Calculated properties

Task: estimate the r2SCAN meta-GGA result for neutral V(Al) in ordered In0.6Al0.4N (space group I-4m2, no. 119) (50 atoms/cell).
Answer: net spin magnetic moment per cell 3 Bohr magnetons and largest single-site spin moment (m_max) 0.517 Bohr magnetons

Q: What does r2SCAN meta-GGA give for YSc3S4 (space group Cmmm)?
A: The mean Y Bader volume is 14.5 Å^3, the mean Sc Bader volume is 11.0 Å^3 and the mean S Bader volume is 25.2 Å^3.

Q: What does r2SCAN meta-GGA give for a hole trapped by its own lattice distortion in Li8N2Se (space group I4_1md, no. 109)?
A: The self-trapping energy is 0.40 eV, the level energy relative to the VBM (E − E_VBM) is 0.98 eV, the strain energy of the distorted lattice is 0.58 eV and the hopping activation energy Ea is 0.05 eV.

Task: estimate the r2SCAN meta-GGA result for DyCuS2 (space group Pnma, no. 62).
Answer: static k value 14.8

Task: estimate the HSE06 hybrid DFT result for Be(Al)-V(Al) in wurtzite AlN (remark: Be_Al–v_Al can rearrange into a lower defect).
Answer: ε(0/−) − Ev 1.53 eV, Ec − ε(0/−) 4.06 eV, ε(−/2−) − Ev 2.28 eV, Ec − ε(−/2−) 3.32 eV, ε(2−/3−) − Ev 2.85 eV and Ec − ε(2−/3−) 2.75 eV

Q: What does r2SCAN meta-GGA give for Pd2TiIn (space group P4/mmm, no. 123)?
A: The bulk modulus B0 is 142 GPa.

Q: What does r²SCAN+rVV10 give for the (001) surface of ZrP2S8 (space group P-4n2) (ending in S over half a plane of S, P and S)?
A: The mean tensile surface stress (τ11 + τ22)/2 is -0.1 N/m.

Q: What does GGA-PBEsol give for Fe8Co (space group I4/mmm, no. 139)?
A: The mean atomic volume is 10.9 Å³ per atom.

Task: estimate the HSE06 hybrid DFT result for Bi2Te2O7 (space group C2/m, no. 12).
Answer: calculated smallest direct band-gap energy Eg,dir 4.17 eV

Task: estimate the r²SCAN+rVV10 result for cadmium (0001)/N-terminated tantalum nitride (0001) (tungsten carbide structure).
Answer: work of separation 1.48 J m⁻², metal–substrate work of adhesion Wa (not exceeding 2σ_metal) 0.919 J m⁻², contact angle 0 degrees and interlayer distance at the interface 2.11 Å

Q: What does r²SCAN+rVV10 and r²SCAN give for Sr4OCl6 (space group P6_3mc, no. 186)?
A: The maximum longitudinal piezoelectric modulus e is 0.21 C m⁻², the maximum d33 over all directions is 5.3 pC/N, the largest shear piezoelectric strain coefficient is 6.8 pC/N, the magnitude of dh is 1.2 pC/N, the largest longitudinal open-circuit electric field per unit uniaxial stress is 77.6 mV m/N and the maximum thickness-mode electromechanical coupling coefficient k_t² is 1.0 %.

Q: What does HSE06 hybrid DFT give for BaAg2SnS4 (space group I222, no. 23) (r2SCAN-optimized structure)?
A: The calculated smallest direct band-gap energy Eg,dir is 1.94 eV.

Task: estimate the MACE-MPA-0+D3(BJ) (machine-learned potential) result for Ca3Mg2Cu2P4 (space group P-3m1, no. 164) (remark: without LO-TO splitting).
Answer: highest optical phonon frequency at Γ 370 1/cm

Task: estimate the HISS result for LaZnAl2Si (space group Fmm2, no. 42).
Answer: calculated band gap 0.00 eV

Task: estimate the r²SCANh result for Ba2MgB2S6 (space group C2/m, no. 12).
Answer: calculated max. energy gap near EF 2.796 eV and calculated electronic gap between occupied and empty levels 2.796 eV

Q: What does PET-MAD-S 1.6 (machine-learned potential) give for Be(Pd) in Pd2In3 (space group P-3m1, no. 164) (site fraction 1/18)?
A: The ΔE_sub is 2.21 eV.

Q: What does r²SCAN+rVV10 give for KNaHfBr6 (space group P-31c)?
A: The electron effective mass is 7.60 m₀.

Task: estimate the r²SCAN+rVV10 result for HfMo2O8 (space group P-31c).
Answer: electric field gradient Vzz at Mo 4.50 ×10²¹ V/m², asymmetry parameter of the electric field gradient at Mo 0.58, unsigned quadrupole coupling constant (QCC) of Mo 2.39 MHz and Mo NQR frequency ν_NQR (highest line) 0.678 MHz

Task: estimate the MACE-MPA-0 (machine-learned potential) result for Ba2ScZrO6 (space group C2/m) (on the lattice of Ba2YZrO6).
Answer: lowest optical phonon frequency at Γ (imaginary shown as negative) 28.55 1/cm

Q: What does r2SCAN meta-GGA give for NaIn(AsO4)F (space group C2/c)?
A: The electric field gradient Vzz at Na is 1.68 ×10²¹ V/m², the asymmetry parameter of the electric field gradient at Na is 0.34, the unsigned quadrupole coupling constant (QCC) of Na is 4.23 MHz, the Na NQR frequency ν_NQR (highest line) is 2.16 MHz, the electric field gradient Vzz at In is 7.93 ×10²¹ V/m² and the asymmetry parameter of the electric field gradient at In is 0.29.

Q: What does an optimally tuned hybrid (PBE-based, with a spin-orbit correction) give for ZnBeGe2N4 (space group I-4)?
A: The offset of the lowest direct gap above the band gap, calculated with the optimally tuned hybrid is 0.00 eV.

Q: What does r²SCAN with HSE06 band edges give for Mn(Mg) in Sr2MgMoO6 (space group I4/m, no. 87)?
A: The zero-phonon line for electron capture in charge state +3 is 2.67 eV, the lattice relaxation energy for electron capture by the +3 charge state is 0.49 eV, the avg. phonon energy (e⁻ capture at q = +3) is 59 meV, the lower bound on the Huang–Rhys factor S for electron capture in charge state +3 is 8.3, the classical barrier for nonradiative electron capture in the +3 charge state is 2.43 eV and the emission peak energy for radiative electron capture in charge state +3 is 2.18 eV.

Q: What does r2SCAN meta-GGA give for AgBi2NpO8 (space group P-1, no. 2)?
A: The energy above the convex hull is 85 meV/atom, the E_coh is 4.41 eV/atom, the mass density is 8.27 g cm⁻³ and the SOC-corrected formation energy is -1.480 eV/atom.

Task: estimate the r2SCAN meta-GGA result for a (100) slab of MgZr2As2 (space group P4/mbm, no. 127) (thickness t = 14.6 Å).
Answer: electron work function 4.09 eV

Task: estimate the r²SCAN+rVV10 result for CuAuTe4 (space group P2/c, no. 13).
Answer: shear modulus μ 26.1 GPa, Young's modulus (Y) 64.5 GPa, lateral contraction ratio ν 0.23, mass density 7.99 g cm⁻³, K 37.0 GPa and universal anisotropy 1.2
Experimentally, CuAuTe4 (kostovite) has a density of 8.43 g/cm³.

Q: What does r2SCAN meta-GGA give for Hf4GeC2 (space group Cmcm, no. 63)?
A: The resistivity–mean free path product along the worst axis is 30.6 ×10⁻¹⁶ Ω m².

Task: estimate the HSE06 + SOC result for mobile electrons in Na2UO4 (space group Pbam, no. 55) (remark: The electrons are so heavy that they may hop rather than move in bands, which the calculation assumes).
Answer: maximum power factor divided by relaxation time at room temperature 26 ×10¹⁰ W/(m K² s), maximum power factor divided by relaxation time at 600 K 26 ×10¹⁰ W/(m K² s) and maximum power factor divided by relaxation time at 900 K 22 ×10¹⁰ W/(m K² s)

Q: What does r2SCAN meta-GGA give for GaAl2BP4 (space group P3m1, no. 156)?
A: The lowest optical phonon frequency at Γ (imaginary shown as negative) is 79.27 1/cm, the average lattice thermal conductivity at room temperature is 18.45 W m-1 K-1, the basal-plane (⊥ c) lattice thermal conductivity at room temperature is 19.60 W m-1 K-1, the c-axis component of the lattice thermal conductivity tensor at room temperature is 16.15 W m-1 K-1 and the directionally averaged lattice thermal conductivity at room temperature without isotope scattering is 18.70 W m-1 K-1.

Q: What does r²SCAN+rVV10 give for PbHgNpCl6 (space group P-31c)?
A: The Np 5f PDOS per atom integrated over occupied states is 3.8, the centre of gravity of the occupied Np 5f states with respect to the top of the valence band is -1.67 eV, the Cl 3p PDOS per atom integrated over occupied states is 5.3 and the centre of gravity of the occupied Cl 3p states with respect to the top of the valence band is -3.37 eV.

Q: What does GGA-PBEsol give for the (11-22) surface of Sr5Bi3 (space group P63/mcm)?
A: The surface energy is 0.55 J m⁻².

Task: estimate the r2SCAN meta-GGA result for La5Ge3 (space group P6_3/mcm, no. 193).
Answer: interstitial electron count per f.u. 0.21

Q: What does r2SCAN meta-GGA give for K2LiAlH6 (space group R-3m, no. 166)?
A: The static k value is 7.7.